Simulation summary

TlMnNpSe₃ (thallium manganese neptunium selenide) in P2₁/m
functional: r2SCAN+rVV10
energy above the convex hull: 33 meV/atom
cohesive energy (E_coh): 4.33 eV atom⁻¹
volumetric mass density: 6.92 g/cm3
DFT+SOC formation energy: -1.131 eV atom⁻¹